Computed values

Formula	Space group	Theory	Result
Y₃Sc₃CuTe₂	No. 189	r2SCAN meta-GGA	mean ε2 over 800–2500 nm (interband only, no Drude term) 25
Ti₄Rh₅Ga	No. 123	r2SCAN meta-GGA	Drude plasma energy ħΩ_p 4.42 eV; vF,rms 3.37 ×10⁵ m/s; ρ0 × λ 9.02 ×10⁻¹⁶ Ω m²; smallest intraband plasma frequency 1.21 eV; maximum plasma frequency 5.35 eV; ρλ product along the best axis 6.19 ×10⁻¹⁶ Ω m²